Calculated properties

We ran mBEEF on hexagonal V4N2AsSb (P-6m2) and found that its cell volume V (Z = 1) is 97.95 Å³. We ran DFT-r2SCAN on tetragonal AgYO (P4/nmm) and found that its unit cell volume (Z = 2) is 110.2 Å³ and its volume per atom is 18.37 Å³.